compound, space group, case, method, result
PaIn2LiSe4, #10, -, r2SCAN+rVV10, hole mass 2° off the ab-plane normal 0.32 mₑ; mh* (∥ b) 1.8 mₑ; hole effective mass at 2 degrees from the crystallographic a direction 3.1 mₑ
GaFeLa2O6, #14, -, r2SCAN+U, rms displacement of La along the a axis at 298 K 0.070 Å; rms vibrational amplitude of La in the b direction at 298 K 0.074 Å; square root of the c-axis mean-square displacement (MSD) of La at 298 K 0.070 Å; rms displacement of Fe along the a axis at 298 K 0.061 Å; rms vibrational amplitude of Fe in the b direction at 298 K 0.062 Å; square root of the c-axis mean-square displacement (MSD) of Fe at 298 K 0.062 Å
Ni3CoPt4Mn, #44, +2% biaxial strain in the (001) plane, GGA-PBEsol, electronic density of states near the Fermi level (within about 0.2 eV) 1.098 states/eV per atom; spin polarisation near the Fermi level -35.57 %; maximum local spin moment 3.302 μ_B; elastic strain energy 12.59 meV per atom; average of the two in-plane principal stresses (tension taken as positive) 7.663 GPa
PaBa2K3Se6, #12, -, r2SCAN+rVV10, formation energy per atom -1.89 eV/atom
InTl2KF6, #87, -, r2SCAN meta-GGA, conduction-band effective mass 0.59 mₑ
Zn6Au6Sc, #71, -, r2SCAN meta-GGA, Sc-site Vzz 0.93 ×10²¹ V/m²; Sc-site field-gradient asymmetry parameter 0.85; magnitude of the Sc quadrupole coupling constant 4.94 MHz; frequency of the uppermost Sc NQR line 0.976 MHz
P4/mbm Ta3B2(100) on Pmmn Ag3Sn(001), -, -, r2SCAN+rVV10, work of interfacial separation 2.69 J m-2; minimum interfacial distance 2.32 Å; V_CPD -0.229 eV
SnTi2O6, #136, -, r2SCANh, computed minimum vertical gap between the valence and conduction bands 3.01 eV; computed band-gap energy (incl. SOC) 3.01 eV; volumetric mass density 5.28 g/cm³; formation energy ΔEcp relative to the most competing phases 39 meV per atom
FeTi2N, #166, -, r2SCAN meta-GGA, V/N 12.2 A^3/atom
cubic Ge(110) grown on hexagonal InGaO3(11-20), -, -, r2SCAN+rVV10, work of interfacial separation 1.46 J m-2; minimum interfacial distance 1.84 Å; potential step due to the interface dipole 0.814 eV
V2TiBaO8, #164, -, r2SCAN meta-GGA, elastic stiffness constant C11 157 GPa; elastic stiffness constant C12 78.6 GPa; elastic stiffness constant C13 39.1 GPa; elastic stiffness constant C33 101 GPa; elastic stiffness constant C44 33.2 GPa; elastic stiffness constant C14 9.6 GPa
Zn3Pt2Sr3, #63, -, r2SCAN meta-GGA, N(EF) with SOC 0.51 per eV per atom
Sr2RhPd3In4, P-4m2, -, r2SCAN meta-GGA, free-carrier plasma frequency 4.19 eV; rms Fermi velocity ⟨v_F²⟩^(1/2) 5.68 ×10⁵ m/s; bulk resistivity × electron mean free path 17.2 ×10⁻¹⁶ Ω m²; smallest principal plasma frequency 3.70 eV; largest principal plasma frequency 4.42 eV; resistivity–mean free path product along the best axis 15.0 ×10⁻¹⁶ Ω m²
Mn2CoSn, Imm2, -, r2SCAN meta-GGA, one-dimensional r.m.s. amplitude of vibration of manganese atoms at 0 K 0.045 Å; one-dimensional r.m.s. amplitude of vibration of cobalt atoms at 0 K 0.046 Å; one-dimensional r.m.s. amplitude of vibration of tin atoms at 0 K 0.036 Å
HfZrZn4, F-43m, -, r2SCAN meta-GGA, incompressibility 118 GPa
Ag5PS4Cl2, #38, -, r2SCAN meta-GGA, P-site Vzz -0.34 ×10²¹ V/m²; P-site field-gradient asymmetry parameter 0.80; Cl-site Vzz -6.78 ×10²¹ V/m²; Cl-site field-gradient asymmetry parameter 0.25; magnitude of the Cl quadrupole coupling constant 13.4 MHz; frequency of the uppermost Cl NQR line 6.77 MHz